Computed values

Formula, Symmetry, System, Theory, Remark, Result, experimental value
Y10RuAl3, P63/mmc, -, DFT-r2SCAN, -, calculated bandgap 0.00 eV, -
AgBC₄N₄, #215, -, DFT-r2SCAN, -, enthalpy of formation 0.30 eV atom⁻¹, -
Cu₂ZrTe₃, #12, positive charge carriers (holes), r²SCAN + SOC, "The undoped crystal's own electrons and holes change the coefficient by 10 μV/K or more up to 10¹⁹ per cm³ at 300 K, up to 10²⁰ at 600 K and up to 10²⁰ at 900 K, and the second set's often at heavier doping and lower temperature too. Those values, of which some even have their sign reversed, hang on the overlap, and on giving electrons and holes the same relaxation time. r2SCAN can close a real gap. HSE06 gives these bands a gap of 0.19 eV", Seebeck coefficient at 600 K and a carrier concentration of 1e+18 cm⁻³ -7 uV/K; Seebeck coefficient at 600 K and a carrier concentration of 1e+19 cm⁻³ 1 uV/K; Seebeck coefficient at 600 K and a carrier concentration of 1e+20 cm⁻³ 58 uV/K; Seebeck coefficient at 600 K and a carrier concentration of 1e+21 cm⁻³ 50 uV/K, -
AgCuCdSnSe₄, #82, -, r²SCAN+rVV10, -, DOS-weighted average phonon frequency ωav 128 1/cm; equivalent Debye temperature for the first phonon frequency moment 245 K; max. phononic bandgap width 21 1/cm; zero-point vibrational energy 23.7 meV per atom; mass-specific isochoric heat capacity at 298 K 0.267 J g⁻¹ K⁻¹, -
ScPd₆Au₂, #136, -, DFT-r2SCAN, -, "plasma energy 4.21 eV; vF,rms 4.71 ×10⁵ m/s; figure of merit ρ0λ 15.7 ×10⁻¹⁶ Ω m²; lowest free-carrier plasma energy 3.68 eV; maximum plasma frequency 4.46 eV; resistivity × MFP along the best axis 14.4 ×10⁻¹⁶ Ω m²", -
rhombohedral LaCuO₃, -, "neutral Cu vacancy (V_Cu), calculated in a cell of 40 atoms", DFT-PBEsol, -, N(E) within ~0.4 eV of EF 0.238 states/eV per atom, -
PbC₁₂N₄H₁₀Br₂, #2, "H vacancy (V_H), 2i, frac. coords. 0.16 0.52 0.84, atomic μ fixed by the host's decomposition phases", r²SCAN+rVV10 with HSE06 band edges, -, "E_f(q = +1, EF = E_VBM) 0.29 eV", -
La4Zr3O12, P1, "Cl on O's site, site 1a at 0.66 0.49 0.18", DFT-HSE06, -, E(+1/0) - E_VBM 4.36 eV; E_CBM - E(+1/0) 1.11 eV; E(0/−1) - E_VBM 4.75 eV; E_CBM - E(0/−1) 0.73 eV, -
hexagonal GeSb2Te4, R-3m, -, r²SCAN+rVV10, -, elastic compliance sum S11 + S12 at 0 K 12.0 1/TPa; compliance coefficient S13 (0 K) -6.03 1/TPa; compliance coefficient S33 (0 K) 30.8 1/TPa, -
monoclinic Ga₂O₃, -, Ga-site Al complexed with interstitial O (Al_Ga–Oᵢ), DFT-HSE06, -, metastable E(0/−1) - E_VBM 3.58 eV; metastable E_CBM - E(0/−1) 0.60 eV; metastable E(−1/−2) - E_VBM 2.93 eV; metastable E_CBM - E(−1/−2) 1.25 eV, -
Na₂Co(SeO₄)₂·2H₂O, #2, -, r²SCAN+U, -, Na RMS displacement per axis at 298 K 0.147 Å; Co RMS displacement per axis at 298 K 0.096 Å; H RMS displacement per axis at 298 K 0.164 Å; Se RMS displacement per axis at 298 K 0.091 Å; O RMS displacement per axis at 298 K 0.118 Å, -
MnAu4, C2/m, -, DFT-r2SCAN, not the ground state, N(E) within ~0.4 eV of EF 0.319 states/eV per atom; ω_max(Γ) of the simulation cell 163.1 1/cm; maximum spin magnetic moment on a single atom 4.403 Bohr magnetons, "MnAu4 (I4/m): ordered moment 4.15 μB (for Mn, ordered alloy)"
Mn2Pd2PtAu2, C2/m, -, DFT-r2SCAN, -, main component Vzz of the EFG tensor at Mn -1.37 ×10²¹ V/m²; ηQ(Mn) 0.58; magnitude of e²qQ/h at the Mn site 10.9 MHz; maximum manganese nuclear quadrupole resonance (NQR) frequency 3.09 MHz; main component Vzz of the EFG tensor at Pd 3.38 ×10²¹ V/m²; ηQ(Pd) 0.04, -
RbTlAgF₆, #5, -, DFT-r2SCAN, -, valence band effective density of states Nv at 300 K 9.8e+20 cm^-3; ΔE to next VB (same spin) 0.24 eV; energy spacing ΔE between the α- and β-spin valence-band tops 0.08 eV, -
ordered Hf₀.₇₅Zr₀.₂₅C, #221, -, DFT-r2SCAN, -, incompressibility 242 GPa, -
Rb2CdF4, I4/mmm, -, DFT-PBEsol, -, elastic Debye temperature θD 240.6 K, -